{"formula": "cubic CaO3Ti", "sg": "Pm-3m, No. 221", "case": "negative charge carriers (e⁻)", "xc": "HSE06+SOC", "highest power factor over relaxation time (300 K) [×10¹⁰ W/(m K² s)]": 20, "highest power factor over relaxation time (600 K) [×10¹⁰ W/(m K² s)]": 61, "highest power factor over relaxation time (900 K) [×10¹⁰ W/(m K² s)]": 100}
{"formula": "tetragonal InMo3", "sg": "P4/mmm, No. 123", "xc": "PET-MAD-S 1.6 (machine-learned potential)", "remark": "doubtful: it relaxed to a cell whose proportions differ from the given one's by over 8%", "lowest optical phonon at the zone centre (negative if imaginary) [cm⁻¹]": 130.0}
{"formula": "orthorhombic Mo3Ta3W2", "sg": "Pmmm, No. 47", "xc": "r2SCAN", "elastic constant (C11) [GPa]": 394, "elastic constant (C12) [GPa]": 218, "elastic constant (C13) [GPa]": 172, "elastic constant (C22) [GPa]": 388, "elastic constant (C23) [GPa]": 173, "elastic constant (C33) [GPa]": 435}
{"formula": "orthorhombic Al2InPdPt2Zr3", "sg": "Amm2, No. 38", "xc": "r2SCAN", "states at the Fermi level per eV per atom of its element (Zr 4d)": 0.43, "states at the Fermi level per eV per atom of its element (Pd 4d)": 0.066, "states at the Fermi level per eV per atom of its element (Pt 5d)": 0.14, "states at the Fermi level per eV per atom of its element (In 5s)": 0.016, "states at the Fermi level per eV per atom of its element (In 5p)": 0.12, "states at the Fermi level per eV per atom of its element (Al 3p)": 0.11}
{"formula": "tetragonal La2MnNi3Sb4", "sg": "P-4m2, No. 115", "xc": "r2SCAN", "states at the Fermi level [per eV per atom]": 0.35}
{"formula": "orthorhombic Cu4Y11Zn9", "sg": "Cmmm, No. 65", "xc": "r2SCAN", "resistivity times mean free path along worst axis [×10⁻¹⁶ Ω m²]": 60.3}
{"formula": "tetragonal Ga2InPd7", "sg": "I4/mmm, No. 139", "xc": "r2SCAN", "states at the Fermi level [per eV per atom]": 0.22}
{"formula": "beta-InSe", "sg": "P63/mmc", "case": "at 300 K", "xc": "r²SCAN+rVV10", "median speed (heat carriers along the worst direction) [km/s]": 0.87, "median lifetime (heat carriers along the worst direction) [ps]": 80}
{"formula": "Lu3Be2Si4", "sg": "C2/m", "xc": "r2SCAN", "nearest neighbours (Be–Si) [Å]": 2.15, "nearest neighbours (Lu–Si) [Å]": 2.89}
{"formula": "Rb2NaCaCl5", "sg": "Cmcm", "xc": "r²SCAN+SOC", "r2SCAN gap with the coupling [eV]": 5.49}
{"formula": "cubic CdO4Pd3", "sg": "Pm-3n, No. 223", "case": "(111) surface plane, outermost layer Cd, subsurface Pd3O4", "xc": "r2SCAN", "work function [eV]": 4.13}
{"formula": "orthorhombic CrMgO4", "sg": "Cmcm, No. 63", "xc": "r2SCAN", "energy above hull [meV/atom]": 0.0, "cohesive energy [eV/atom]": 5.04, "density [g/cm³]": 3.22}
{"formula": "TlSr4Fe2O9", "sg": "Fmm2", "xc": "r²SCAN+U", "largest spin moment within a sphere [μB]": 3.63, "mean spin splitting in the top 1 eV of filled states [eV]": 0.003, "mean spin splitting in the bottom 1 eV of empty states [eV]": 0.00, "best other order less best altermagnet [meV per magnetic atom]": 1.2}
{"formula": "SrErAu2Ga2", "sg": "P-3m1", "xc": "MACE-MPA-0 (machine-learned potential)", "volume [Å³ per atom]": 23.2}
{"formula": "tetragonal AgPd2Sc2", "sg": "P4/mbm, No. 127", "case": "point defect Fe(Pd), 1 in 12", "xc": "PBEsol", "density of states within about 0.4 eV of the Fermi level [states/eV per atom]": 0.663}
{"formula": "monoclinic Au2O11Se4", "sg": "C2/c, No. 15", "xc": "r²SCAN shifted to the HSE06 gap", "onset of direct absorption at 1 per μm [eV]": 3.31, "computed onset above band gap [eV]": 0.32, "onset of direct absorption at 10 per μm [eV]": 3.46, "direct absorption at 589 nm [per μm]": 0.00, "efficiency of an ideal solar cell 0.5 μm thick by direct absorption [%]": 2.0}